Calculated properties

Task: estimate the PBEsol result for hexagonal VPt3 (space group P63/mmc).
Answer: unit cell volume 115.4 Å³ and number of atoms in the cell 8

Task: estimate the r²SCAN+rVV10 result for monoclinic Tl2AgRuCl6 (space group C2/m).
Answer: volume of the unit cell 990.4 Å³ and number of formula units Z 4